AgCu2PdCl6 (P-1) by r²SCAN+U+rVV10 → unit cell volume 206.3 Å³, number of atoms in the cell 10, volume per atom 20.63 Å³
gallium selenide (Fm-3m) by r2SCAN meta-GGA → cell volume V (8 atoms) 164.1 Å³, volume per atom 20.51 Å³
NiYSi3 (Cmmm) by B3LYP → unit-cell volume 334.4 Å³, number of formula units Z 4
ZrP2 (Pnma) by DFT (PBEsol) → volume of the unit cell 194.6 Å³, number of atoms in the cell 12, volume per atom 16.22 Å³